Task: estimate the HSE result for the (110) surface of diamond cubic Si (Fd-3m) (17.4 Å film, hydrogen-capped).
Answer: surface ionization potential 5.04 eV

Q: What does HSE06@PBE give for a (11-20) slab of trigonal SnSi2 (#156) (4.1 Å layer with hydrogen surface passivation)?
A: The surface ionization potential is 5.40 eV.

Q: What does r²SCAN give for the (11-20) surface of MgZn3S2Se2 (P3m1) (10.0 Å film)?
A: The surface ionization potential is 6.15 eV.

Task: estimate the RPBE result for the (110) surface of YSc2N3 (I4/mmm) (4.6 Å film).
Answer: surface ionization potential 2.46 eV

Q: What does r²SCAN+rVV10 give for the (001) surface of Th2N2Te (I4/mmm)?
A: The surface ionization potential is 6.00 eV.

Q: What does PBE+D3(BJ) give for a sheet of platinum(IV) selenide (bilayer, parallel stacking, Se over Se)?
A: The ionization potential is 5.30 eV.

Q: What does GGA-PBEsol give for a (10-10) slab of β-cuprous iodide (#186) (10.9 Å thick film)?
A: The surface ionization potential is 4.65 eV.
When CuI (F-43m) is measured, the surface ionisation energy is 6 eV (photoemission threshold).

Task: estimate the GGA-PBE result for F substituting for O (site 1 of 3) in a sheet of PAsO4 (1 in 16) (remark: doubtful).
Answer: ionization potential 5.66 eV

Task: estimate the r²SCAN result for a (110) slab of chalcopyrite cadmium silicon diarsenide (4.2 Å thick film).
Answer: surface ionization potential 5.61 eV

Task: estimate the r²SCAN result for the (100) surface of Sc4YN5 (C2/m) (9.4 Å film).
Answer: surface ionization potential 3.85 eV

Task: estimate the GGA-PBEsol result for the (001) surface of ZnSiO3 (C2/m) (11.0 Å film).
Answer: surface ionization potential 7.65 eV

Q: What does rev-vdW-DF2 give for a sheet of GeBi2Te4 (remark: doubtful)?
A: The ionization potential is 4.81 eV.

Task: estimate the r²SCAN+rVV10 result for a (110) slab of tetragonal lithium metaborate.
Answer: surface ionization potential 6.80 eV

Q: What does r²SCAN+rVV10 give for the (001) surface of PtIrCl7F (C2)?
A: The surface ionization potential is 7.55 eV.

Q: What does WC give for a (110) slab of chalcopyrite copper indium disulfide (#122) (7.9 Å thick film)?
A: The surface ionization potential is 5.23 eV.
Experiment gives CuInS2 (I-42d) a surface ionisation energy of 5.05 eV.

Task: estimate the HSE06@PBE result for a (0001) slab of phenacite-type germanium(IV) nitride (7.8 Å thick film).
Answer: surface ionization potential 6.78 eV